Simulation summary

At the DFT-HSE06 level, Ru3Ti [Pm-3m, no. 221] shows a volume of the conventional unit cell of 55.03 Å³, a number of formula units Z of 1 and a volume per atom of 13.76 Å³.
According to r2SCAN+U, Al3CrO6 [R3] has a conventional cell volume (hexagonal axes) of 264.6 Å³ and a number of atoms in the cell of 30.
At the DFT-PBEsol level, Fe4MnEr [F-43m, no. 216] shows a volume of the unit cell of 315.3 Å³ and a number of formula units Z of 4.
At the DFT-r2SCAN level, delafossite CrPdO2 shows a unit cell volume (hexagonal axes) of 133.9 Å³ and a number of formula units Z of 3.